First-principles data

formula  method  remark  gate dielectric density [g cm⁻³]  high-frequency dielectric constant of the insulator
amorphous Hf0.9Mg0.1O1.9/4H-SiC heterojunction  DFT-r2SCAN  a learned potential made the glass  8.674  4.077
amorphous Al2Mg2O5/GaN heterojunction  DFT-r2SCAN  a learned potential made the glass  2.834  2.681
amorphous SiO1.45N0.36/3C-SiC heterojunction  DFT-r2SCAN  a learned potential made the glass; this method failed its lab check  2.407  2.474
amorphous Tm2Zr2O7/4H-SiC heterojunction  DFT-r2SCAN  a learned potential made the glass  7.180  4.169
amorphous Dy2Mg2O5/GaN heterojunction  DFT-r2SCAN  a learned potential made the glass  6.246  3.483